First-principles data

IrPdSrO6 (space group P-31c) by r²SCAN => S_vib at 50 K 16.2 J/(mol K), S_vib at 100 K 50.4 J/(mol K), S_vib at 200 K 119.7 J/(mol K), S_vib at 298 K 180.0 J/(mol K), S_vib at 600 K 313.2 J/(mol K), S_vib at 1000 K 422.1 J/(mol K)
SnNiSb (space group Pmn21) by r2SCAN, harmonic => upper-to-lower edge frequency ratio of the lowest phonon band gap (r2SCAN, 1 if no gap) 1.19, r2SCAN-calculated energy of zero-point motion 26.2 meV/atom, S_vib(298 K, r2SCAN) 113.1 J/(mol K)
CoSi (space group P21/c), double counting: fixed, bands: pbesol, kelvin: 600 by PBEsol+DMFT at 600 K with a fixed double counting, paramagnetic => PM-state E_gap (DMFT) 0.0 eV, DMFT mass enhancement 1/Z 1.30, coefficient of the T-linear electronic heat capacity per formula unit in DMFT 1.3 mJ/(mol K²), largest PM-state long-lived site magnetic moment along one axis calculated with DMFT 0.07 Bohr magnetons, maximum instantaneous local moment along a single axis (DMFT) 1.32 Bohr magnetons [experiment: CoSi (P213): Sommerfeld coefficient = 1.3 mJ/(mol K²)]
CuCo2Y2 (space group C2/c) by r²SCAN => distance to the convex hull 113 meV/atom, cohesive energy of the solid 4.38 eV per atom, density of states at the Fermi energy 0.52 per eV per atom, γ_bare 6.10 mJ/(mol K²), density 6.62 g/cm³
Lu6In2O (space group Fm-3m) by PET-OMAD-S (machine-learned potential) => lowest optical-branch frequency at the BZ center (negative for an imaginary mode) 40.78 cm⁻¹, αV/3 (300 K) 13.82 ppm/°C, macroscopic Grüneisen parameter at 300 K 1.631, isobaric heat capacity at 300 K 222.12 J/(mol K), absolute entropy at 298.15 K 399.87 J/(mol K)
a-Ni–W–Ta–B (50 at.% Ni, 24 at.% W, 14 at.% Ta and 12 at.% B) by r²SCAN (remark: a learned potential made the glass) => DOS at EF 0.72 per eV per atom, γ_band 2.0 ×10⁻⁴ k_B/K per atom
LaNiCuSi2 (space group I-4m2) by PBEsol+DMFT => electronic heat capacity coefficient 5.200 mJ/(mol K²)
ZnGa5Al (space group P4/mmm) by r²SCAN => distance to the convex hull 118 meV/atom, cohesive energy of the solid 2.63 eV per atom, density of states at the Fermi energy 0.35 per eV per atom, γ_bare 5.74 mJ/(mol K²), density 5.93 g/cm³